Calculated properties

An iron-for-zinc substitution (Fe_Zn) in tetragonal Zn3BeTe4 (I-42m) (2a site at x = 0, y = 0, z = 0, growth conditions giving the lowest defect formation energy) was studied in r²SCAN+rVV10 with HSE06 band edges, where its formation energy with Fermi level in mid gap equals 0.41 eV.
Within r²SCAN with HSE06 band edges, a chlorine-for-sulfur substitution (Cl_S) in orthorhombic KAuS5 (Ibam) (8j site at (0.07, 0.16, 0), most favorable growth conditions for the defect) is found to have a formation energy with Fermi level in mid gap of 2.15 eV.
Within r²SCAN+rVV10 with HSE06 band edges, a nitrogen-for-tellurium substitution (N_Te) in stannite Cu2ZnSiTe4 (I-42m) (defect formation energy minimized over growth conditions) is found to have a formation energy with Fermi level in mid gap of 3.08 eV.
Within r²SCAN with HSE06 band edges, a chromium-for-copper substitution (Cr_Cu) in orthorhombic CuAuIn2S4 (Fmm2) (defect formation energy minimized over growth conditions) is found to have a formation energy with Fermi level in mid gap of 1.66 eV.
A silicon interstitial (Si_i) in α-Al2O3 (R-3c) (defect formation energy minimized over growth conditions) was studied in r²SCAN with HSE06 band edges, where its formation energy with Fermi level in mid gap equals 6.51 eV.
The selenium self-interstitial (Se_i) in rhombohedral CaMgSe2 (R-3m) (defect formation energy minimized over growth conditions) was studied in r²SCAN with HSE06 band edges, where its formation energy with Fermi level in mid gap equals 2.40 eV.
A scandium-for-hafnium substitution (Sc_Hf) in CdI2-type HfSe2 (defect formation energy minimized over growth conditions) was studied in r²SCAN+rVV10 with HSE06 band edges, where its formation energy with Fermi level in mid gap equals -0.02 eV.
Within r²SCAN with HSE06 band edges, sodium on the zinc site (Na_Zn) in monoclinic NaZnPO4 (P21/c) (defect formation energy minimized over growth conditions) (remark: further charges may be stable) is found to have a formation energy with Fermi level in mid gap of 0.55 eV.
Within r²SCAN+rVV10 with HSE06 band edges, a missing gallium atom (v_Ga) in alpha-GaGeTe (defect formation energy minimized over growth conditions) (remark: further charges may be stable) is found to have a formation energy with Fermi level in mid gap of 0.99 eV.
Within r²SCAN+rVV10 with HSE06 band edges, an iron interstitial (Fe_i) in molybdenite (MoS2) (P63/mmc) (defect formation energy minimized over growth conditions) is found to have a formation energy with Fermi level in mid gap of 1.66 eV.
Within r²SCAN with HSE06 band edges, a lithium-for-calcium substitution (Li_Ca) in fluorite CaF2 (defect formation energy minimized over growth conditions) is found to have a formation energy with Fermi level in mid gap of -0.76 eV.
Within r²SCAN+rVV10 with HSE06 band edges, In vacancy in In3AlSb4 (P-43m) (in the growth that favours it most) (remark: further charges may be stable) is found to have a formation energy with Fermi level in mid gap of 2.41 eV.
A hydrogen interstitial (H_i) in hexagonal Y3CuGeS7 (P63) (defect formation energy minimized over growth conditions) was studied in r²SCAN with HSE06 band edges, where its formation energy with Fermi level in mid gap equals 1.94 eV.
La on Ba's site in Ba4SeS3 (Cmmm) (site 4g at 0.24 0 0, in the growth that favours it most) was studied in r²SCAN+rVV10 with HSE06 band edges (remark: further charges may be stable), where its formation energy with Fermi level in mid gap equals -1.11 eV.
Interstitial Te in CsAgHfTe3 (P21/m) (in the growth that favours it most) was studied in r²SCAN+rVV10 with HSE06 band edges (remark: further charges may be stable), where its formation energy with Fermi level in mid gap equals 0.98 eV.
Within r²SCAN+rVV10 with HSE06 band edges, a promethium-for-strontium substitution (Pm_Sr) in orthorhombic Sr2MgAs2 (Cmc21) (4a site at x = 0, y = 0.04, z = 0, growth conditions giving the lowest defect formation energy) is found to have a formation energy with Fermi level in mid gap of 0.18 eV.